DFT results

According to PBEsol, C15 LaNi₂ has an EPC constant λ of 0.327 and a mean free path l_e of conduction electrons at 300 K of 5.083 nm.

At the LDA level, CdI2-type TiTe₂ shows a net spin moment of 0.00 Bohr magnetons per atom.

At the PBEsol level, Ca₃BN₃ [P4/mmm] ((001) biaxial strain, ε = -1.2%) shows a calculated direct band gap of 0.487 eV.

At the PBE level, VNbCN [P3m1] shows a mean atomic volume of 9.9 Å3/atom.

At the a learned potential, harmonic, on a structure that the potential relaxed and DFT didn't level, Ba3RuC4N4 [Cm] shows a frequency of the softest zone-centre optic mode with a machine-learning interatomic potential (negative when imaginary) of 43 cm-1, a highest Γ-point phonon frequency without LO-TO splitting (machine-learning potential) of 1881 cm-1, a phonon ω_min over cell-doubling q (ML potential, < 0 if imaginary) of -35 cm-1, a MLIP minimum phonon frequency ω_min (negative if imaginary, otherwise 0) of -35 cm-1 and a MLIP maximum phonon frequency of 1920 cm-1.

According to PBEsol, HfWC [P3m1] has a lowest zone-centre optic mode frequency (negative when imaginary) of 118.1 cm-1.

At the r2SCAN level, MgMnCu₂P₂ [Pmn2₁] shows a largest site-resolved magnetic moment of 4.00 μB, a magnetization of 0.00 T and an E(lowest non-FM order) − E(FM) of -132 meV per magnetic atom.

At the r2SCAN level, ScRhPd4H4 [Cmmm] shows a net spin moment of 0.00 Bohr magnetons per atom.

At the PBE level, the (111) γ′-WCo₃ surface (6.2 Å thick film) shows a mean NN distance of 2.497 angstrom, a distance between the top and bottom atomic planes of the slab of 4.077 angstrom and a shortest interatomic distance d_min of 2.481 angstrom.

According to r2SCAN, Sr₂HfPbO₆ [Fm3̄m] (P = 3 GPa) has an a of 8.279 angstrom, a calculated density of 7.688 g/cm3 and a mean NN distance of 2.217 angstrom.

At the r2SCAN level, CePoO₄ [P4/mmm] shows an E_form of -2.36 eV per atom.

At the r2SCAN+rVV10 level, LaNiSb [P6₃/mmc] shows a calculated bandgap energy of 0.00 eV.

According to r2SCAN, AgBiOS [P4/nmm] has a calculated density of 8.48 g/cm3 and a cohesive energy per atom of 3.45 eV per atom.

At the PBEsol level, MgZnO₂ [R3̄m] (remark: without LO-TO splitting) shows a maximum zone-center phonon frequency (no LO-TO splitting) of 535 cm-1.

According to r2SCAN, BaCuGe₂O₆ [P4̄] has a calculated density of 4.67 g/cm3, an energy above the convex hull of competing phases of 73 meV per atom and a cohesive energy per atom of 4.96 eV per atom.

According to r2SCAN+rVV10, NbP₂H [P6₃/mmc] has a mean atomic volume of 13.7 Å3/atom.